Al2 C1 Cr5 N2 (R-3m, no. 166), spins alternating (11-20) planes / LDA (remark: doubtful: it includes the strain energy of another functional's geometry) / energy relative to the ferromagnetic start -2.34 meV per Cr atom